{"formula": "ScPt3Zn2", "sg": "P4/mmm", "xc": "r2SCAN", "optical reflectivity R at 450 nm [%]": 51, "optical reflectivity R at 550 nm [%]": 60, "optical reflectivity R at 633 nm [%]": 62, "optical reflectivity R at 650 nm [%]": 63}
{"formula": "Cu3AsSe3S", "sg": "Cm", "xc": "r2SCAN", "single-crystal elastic constant C44 [GPa]": 39.0, "single-crystal elastic constant C55 [GPa]": 38.6, "single-crystal elastic constant C66 [GPa]": 18.5, "single-crystal elastic constant C15 [GPa]": 0.0, "single-crystal elastic constant C25 [GPa]": 1.5, "single-crystal elastic constant C35 [GPa]": 0.7}
{"formula": "Sr2Ag3Ga5", "sg": "Ibam", "xc": "r2SCAN", "ΔV/V0 on H insertion [%]": 1.5, "mean hydrogen binding energy at interstitial sites [eV]": -0.11, "moles of H atoms taken up per mole of host formula units": 1, "decomposition energy after filling with hydrogen (negative if stable) [meV per atom]": 72, "average volume change per H atom added [Å^3]": 3.14}
{"formula": "V2RuIr", "sg": "Amm2", "xc": "r2SCAN", "product of resistivity and electron mean free path along the least favourable axis [×10⁻¹⁶ Ω m²]": 21.5}
{"formula": "BaTi(PO4)2", "sg": "P-3m1", "xc": "r2SCAN+SOC", "band gap Eg including spin-orbit coupling (r2SCAN) [eV]": 2.82, "lab value": "BaTi(PO4)2 (phase not stated): band gap 3.8 eV (298 K)"}
{"formula": "columbite-type nickel niobate", "xc": "r2SCAN+U", "paramagnetic Curie temperature θp [K]": 11}
{"formula": "RbLa2CuSe4", "sg": "Cmcm", "xc": "r2SCAN+rVV10", "Vzz(Rb) [×10²¹ V/m²]": -1.28, "EFG asymmetry parameter η at the Rb site": 0.70, "magnitude of the Rb quadrupole coupling constant [MHz]": 4.12, "Rb NQR frequency ν_NQR (highest line) [MHz]": 2.22, "Vzz(La) [×10²¹ V/m²]": 1.16, "EFG asymmetry parameter η at the La site": 0.04}
{"formula": "RbMg2TlBi2", "sg": "P4mm", "xc": "r2SCAN+rVV10", "formation energy relative to the convex hull [meV per atom]": 12, "cohesive energy (E_coh) [eV atom⁻¹]": 2.39, "volumetric mass density [g cm⁻³]": 6.30, "ΔEf with SOC [eV atom⁻¹]": -0.378}
{"formula": "Sr2MgPt2", "sg": "Immm", "xc": "r2SCAN", "ΔEf [eV atom⁻¹]": -0.8}
{"formula": "RuCuAl2", "sg": "P4/mmm", "xc": "r2SCAN", "optical reflectivity R at 450 nm [%]": 29, "optical reflectivity R at 550 nm [%]": 51, "optical reflectivity R at 633 nm [%]": 55, "optical reflectivity R at 650 nm [%]": 56}
{"formula": "Al2CS", "sg": "I-42d", "case": "at 600 K", "xc": "r2SCAN", "median mean free path (MFP) of heat-conducting phonons [nm]": 54, "median group speed of heat-conducting phonon modes [km/s]": 4.4, "median relaxation time of heat-carrying phonons [ps]": 11}
{"formula": "TaTcIrGa", "sg": "F-43m", "xc": "r2SCAN", "minimum Ta–Ir interatomic distance [Å]": 2.69, "minimum Ta–Tc interatomic distance [Å]": 2.69, "minimum Tc–Ga interatomic distance [Å]": 2.69}